compound & space group & case & functional & median heat-carrier MFP [nm] & median velocity of the phonons responsible for heat conduction [km/s] & median heat-carrier lifetime [ps] \\
\hline
iridium tetrafluoride & Fdd2 & absolute temperature 600 K & DFT (r2SCAN) & 16 & 1.9 & 7.6 \\